DFT results

Task: estimate the r2SCAN with the gap of HSE06, with independent particles result for CaY4ReIr2AlH24 (R3m).
Answer: film's extinction coefficient k at 193 nm 1.54 and film's refractive index n at 193 nm 2.86

Task: estimate the r2SCAN, with independent particles result for Ba3ZnO (Pm-3m).
Answer: film's extinction coefficient k at 193 nm 0.68 and film's refractive index n at 193 nm 1.02

Task: estimate the r2SCAN, with independent particles result for η6-Cu5Sn4.
Answer: film's extinction coefficient k at 193 nm 2.00 and film's refractive index n at 193 nm 0.85

Q: What does r2SCAN, with independent particles give for LaIrO5 (P-1)?
A: The film's extinction coefficient k at 193 nm is 0.72, the film's refractive index n at 193 nm is 2.10 and the thickness for an optical density of 3 at 193 nm is 145 nm.

Task: estimate the r2SCAN, with independent particles result for Sr3CaGe8 (R32).
Answer: film's extinction coefficient k at 193 nm 2.07 and film's refractive index n at 193 nm 0.83

Task: estimate the r2SCAN with the gap of HSE06, with independent particles result for FeGa2N3 (I-4m2).
Answer: film's extinction coefficient k at 193 nm 1.25 and film's refractive index n at 193 nm 2.07

Task: estimate the r2SCAN, with independent particles result for Ta4MoMn (P4/mmm).
Answer: film's extinction coefficient k at 193 nm 3.04 and film's refractive index n at 193 nm 1.60